Calculated properties

At the PET-OMat-S (machine-learned potential) level, SnNiPF (space group P4/mmm) shows a conventional cell volume of 69.64 Å³ and a number of atoms in the cell of 4.
At the r²SCAN level, Ag3RuI2F6 (space group C2/m) shows a unit cell volume (24 atoms) of 488.2 Å³.
According to rev-vdW-DF2, CoSBr (space group Pmmn) has a cell volume V (Z = 2) of 116.8 Å³ and a volume per atom of 19.46 Å³.
At the PET-MAD-S 1.6+D3(BJ) (machine-learned potential) level, In3Ga3AlP7 (space group R3m) shows a unit cell volume (hexagonal axes) of 935.2 Å³ and a number of formula units Z of 3.
At the PBE+U level, Li2NiP2O7 (space group Imma) shows a cell volume (Z = 4) of 588.6 Å³.
According to r²SCAN, MnAuZn6 (space group P4/mmm) has a unit cell volume (Z = 1) of 114.8 Å³.
According to r2SCAN+rVV10, Cs3In2B4N4 (space group P3m1) has a volume of the unit cell (Z = 1) of 374.3 Å³.
According to r2SCAN+U, Cs2MnCl4 (cesium tetrachloromanganate(II)) (space group I4/mmm) has a volume of the conventional unit cell of 451.4 Å³, a number of atoms in the cell of 14 and a volume per atom of 32.24 Å³.